Computed values

When Bi<sub>2</sub>Co<sub>2</sub>Hf<sub>7</sub> in Imm2, no. 44 is calculated with DFT-r2SCAN, the unit cell volume (22 atoms) is 460.7 Å³. We ran DFT-r2SCAN on AlCsSb<sub>2</sub>Zn in I-4m2, no. 119 and found that its unit-cell volume is 314.7 Å³ and its number of atoms in the cell is 10. When CdPbS<sub>2</sub> in P-4m2, no. 115 is calculated with DFT-PBE, the unit cell volume (4 atoms) is 124.0 Å³. When yttrium sesquioxide (Y<sub>2</sub>O<sub>3</sub>) in R-3c, no. 167 is calculated with DFT (LDA), the volume of the unit cell (hexagonal axes) is 414.0 Å³ and the number of atoms in the cell is 30. We ran DFT-HSE06 on Au<sub>6</sub>Sn<sub>5</sub> in C2/c, no. 15 and found that its unit cell volume (Z = 4) is 991.6 Å³ and its volume per atom is 22.54 Å³. We ran HISS on Cl<sub>3</sub>Cs in R-3m, no. 166 and found that its unit cell volume (hexagonal axes) is 394.1 Å³ and its number of formula units Z is 3. We ran r2SCAN-L on AlInO<sub>6</sub>W in P312, no. 149 and found that its unit cell volume is 95.53 Å³ and its number of atoms in the cell is 9. We ran DFT-PBEsol on BaCd<sub>2</sub>O<sub>5</sub>Sr<sub>2</sub> in C2/m, no. 12 and found that its unit cell volume (20 atoms) is 315.9 Å³. When γ'-MoC in P63/mmc is calculated with r2SCAN+D4, the cell volume is 83.04 Å³, the number of formula units Z is 4 and the volume per atom is 10.38 Å³. When BiMnRhSe<sub>4</sub> in Imma, no. 74 is calculated with r2SCAN+rVV10, the volume of the conventional unit cell (Z = 4) is 675.9 Å³. When CsHS in P21/m is calculated with DFT (LDA), the unit cell volume is 165.4 Å³, the number of atoms in the cell is 6 and the volume per atom is 27.57 Å³. When K2TeCl3Br3 in R3m is calculated with PET-OMAD-S+D3(BJ) (machine-learned potential), the unit cell volume (hexagonal axes) is 782.8 Å³, the number of atoms in the cell is 27 and the volume per atom is 28.99 Å³.